{"formula": "In2TeO6", "sg": "Pnnm", "xc": "r2SCAN with spin–orbit coupling", "valence-band spin splitting [meV]": 0.00, "spin-splitting coefficient αVB [eV Å]": 0.00, "conduction-band spin splitting [meV]": 0.00, "spin-splitting parameter α of the conduction band [eV Å]": 0.00}
{"formula": "Mg(BH4)2", "sg": "P42nm", "xc": "r2SCAN with spin–orbit coupling", "valence-band spin splitting [meV]": 0.00, "conduction-band spin splitting [meV]": 0.00}
{"formula": "CCl3F", "sg": "Pbca", "xc": "r2SCAN with spin–orbit coupling", "valence-band spin splitting [meV]": 0.00, "spin-splitting coefficient αVB [eV Å]": 0.00, "conduction-band spin splitting [meV]": 0.00, "spin-splitting parameter α of the conduction band [eV Å]": 0.00}
{"formula": "C8H14F2O5", "sg": "P-1", "xc": "r2SCAN with spin–orbit coupling", "valence-band spin splitting [meV]": 0.00, "spin-splitting coefficient αVB [eV Å]": 0.00, "conduction-band spin splitting [meV]": 0.00, "spin-splitting parameter α of the conduction band [eV Å]": 0.00}
{"formula": "ScNpO4(OH)2", "sg": "P-1", "xc": "r2SCAN with spin–orbit coupling", "valence-band spin splitting [meV]": 0.00, "spin-splitting coefficient αVB [eV Å]": 0.00, "conduction-band spin splitting [meV]": 0.00, "spin-splitting parameter α of the conduction band [eV Å]": 0.00}
{"formula": "C17H12ClN3O5", "sg": "P-1", "xc": "r2SCAN with spin–orbit coupling", "valence-band spin splitting [meV]": 0.00, "spin-splitting coefficient αVB [eV Å]": 0.00, "conduction-band spin splitting [meV]": 0.00, "spin-splitting parameter α of the conduction band [eV Å]": 0.00}
{"formula": "Rb2PtTe2", "sg": "Immm", "xc": "r2SCAN with spin–orbit coupling", "valence-band spin splitting [meV]": 0.00, "spin-splitting coefficient αVB [eV Å]": 0.00, "conduction-band spin splitting [meV]": 0.00, "spin-splitting parameter α of the conduction band [eV Å]": 0.00}
{"formula": "LiFeAlH6", "sg": "P63", "xc": "r2SCAN with spin–orbit coupling", "valence-band spin splitting [meV]": 0.00, "conduction-band spin splitting [meV]": 0.00}